Computed values

- Ca5Zn2Sb [I4/mcm]: DFT (r2SCAN) energy above the hull (EAH) 24 meV per atom, cohesive energy per atom 2.49 eV/atom, electronic DOS g(E<sub>F</sub>) 0.66 per eV per atom, band value of the electronic specific heat coefficient 12.48 mJ/(mol K²), mass per unit volume 3.20 g/cm3, E<sub>form</sub> (SOC) -0.502 eV/atom
- Ni5RuAl6 [Cmmm]: DFT (r2SCAN) energy above the hull (EAH) 25 meV per atom, cohesive energy per atom 4.94 eV/atom, electronic DOS g(E<sub>F</sub>) 0.44 per eV per atom, band value of the electronic specific heat coefficient 12.5 mJ/(mol K²), mass per unit volume 6.41 g/cm3
- monoclinic In<sub>3</sub>HoDy<sub>2</sub>Te<sub>6</sub> [C2/m]: r2SCAN+rVV10 (remark: 4f levels left out) energy above the hull (EAH) 20 meV per atom, electronic DOS g(E<sub>F</sub>) 0.017 per eV per atom, band value of the electronic specific heat coefficient 0.5 mJ/(mol K²), mass per unit volume 6.72 g/cm3, E<sub>form</sub> (SOC) -1.118 eV/atom
- tetragonal ZnPtNiMn [I-4m2]: DFT (r2SCAN) energy above the hull (EAH) 18 meV per atom, cohesive energy per atom 4.25 eV/atom, electronic DOS g(E<sub>F</sub>) 0.19 per eV per atom, band value of the electronic specific heat coefficient 1.80 mJ/(mol K²), mass per unit volume 11.76 g/cm3, E<sub>form</sub> (SOC) -0.479 eV/atom